{"compound": "Al4Pd3Ru", "space_group": "Im-3m", "method": "PBEsol", "longitudinal wave speed cL in a polycrystal [km/s]": 5.668, "polycrystalline transverse sound velocity [km/s]": 2.579, "Debye temperature from elastic constants [K]": 361.1}
{"compound": "CuZnSr3O5", "space_group": "Imm2", "method": "PBEsol", "remark": "doubtful: the cell and its end members may not have kept one structure", "ΔH_mix relative to Sr3Cu2O5 (Immm) and Sr3Zn2O5 (Immm) [meV/atom]": -10.79}
{"compound": "IrRu5CrTi", "space_group": "Amm2", "method": "PBEsol", "near-Fermi-level density of states (DOS, window half-width ≈ 0.2 eV) [states/eV per atom]": 1.024}
{"compound": "Sn2PbGeTe4", "space_group": "Cm", "system": "temperature: 600, bands: hse06", "method": "Boltzmann transport with scattering in proportion to the density of states (r2SCAN's bands fitted to HSE06's, with spin-orbit coupling)", "thermopower of the undoped material at 600 K with DOS-proportional scattering [μV/K]": -137}